DFT results

With SevenNet-0 (machine-learned potential), we obtain for GdB$_{12}$ (gadolinium dodecaboride) (Fm$\bar{3}$m) a volume of the conventional unit cell of 424.6 Å³ and a number of formula units Z of 4.
Calculations on CoAu$_8$ (I4/mmm) with r²SCAN yield a volume of the conventional unit cell (18 atoms) of 306.4 Å³ and a volume per atom of 17.02 Å³.
Calculations on ordered Rb$_{0.75}$Na$_{0.25}$Ge (Cmcm) with r²SCAN yield a unit cell volume (32 atoms) of 1062 Å³.
Calculations on B2 PdAl (Pm$\bar{3}$m) with TM yield a cell volume V of 28.21 Å³ and a number of formula units Z of 1.
With rev-vdW-DF2, we obtain for CF$_4$ (carbon tetrafluoride) (Cmc2$_1$) a volume of the unit cell of 271.8 Å³ and a number of atoms in the cell of 20.
With r²SCAN, we obtain for SiTe$_2$ (silicon ditelluride) (P2$_1$/c) a unit-cell volume of 1229 Å³, a number of formula units Z of 12 and a volume per atom of 34.15 Å³.
With B3LYP, we obtain for double perovskite AgTlCs$_{2}$Br$_{6}$ a unit cell volume (40 atoms) of 1511 Å³ and a volume per atom of 37.78 Å³.
With r2SCAN+U+rVV10, we obtain for CuAuF$_5$ (C2/c) a volume of the unit cell of 364.3 Å³ and a number of formula units Z of 4.
With r²SCAN, we obtain for In$_2$Al$_2$PAs$_3$ (Pmm2) a unit cell volume of 198.6 Å³, a number of formula units Z of 1 and a volume per atom of 24.82 Å³.
With PET-OMat-S (machine-learned potential), we obtain for ordered In0.25Ga0.25Al0.5N (P-42m) a volume of the unit cell of 97.14 Å³ and a number of atoms in the cell of 8.
Calculations on Ba3Ni2O6 (I4/mmm) with GGA-PBEsol yield a unit cell volume (22 atoms) of 320.8 Å³.
With r²SCAN, we obtain for Ge$_2$S$_3$ (P2$_1$/c) a volume of the unit cell of 516.6 Å³ and a number of formula units Z of 4.
With optB88-vdW, we obtain for MoSSe (P6$_3$mc) a volume of the conventional unit cell (Z = 2) of 118.3 Å³.
With r²SCAN, we obtain for Y$_5$Ir$_{13}$ (P$\bar{6}$m2) a cell volume of 317.0 Å³, a number of atoms in the cell of 18 and a volume per atom of 17.61 Å³.
Calculations on Ba$_2$CaF$_6$ (Immm) with GGA-PBEsol yield a unit cell volume (Z = 2) of 309.2 Å³.
Calculations on Ba3SrO4 (Amm2) with HSE06 (remark: doubtful: two programs disagree under PBEsol) yield a unit cell volume of 415.6 Å³ and a number of atoms in the cell of 16.